DFT results

* hafnium zirconium carbide (Hf4ZrC5) [No. 87], isolated Pb solute atom: r2SCAN E_sol(Pb) 6.11 eV, lead solution energy E_sol at saturation 6.11 eV, misfit volume of Pb 6.0 Å3